DFT results

With r²SCAN, we obtain for TaRh₆Sn (space group P4/mmm, #123) a unit-cell volume (8 atoms) of 118.2 Å³.